DFT results

At the r2SCAN + spin-orbit coupling level, MnRh₄AgGa₂ intermetallic (P4/mmm) shows a Rh orbital moment for magnetization along the b axis of -0.011 μB and a local orbital moment on Rh for spin quantisation along the c axis of -0.008 μB.